{"compound": "Zr2TaTe6", "space_group": "#12", "method": "the RPA on formation and cohesion (on r2SCAN's orbitals)", "remark": "from hcp Zr", "formation energy from exact exchange plus RPA correlation (EXX+RPA) [eV/atom]": -0.77}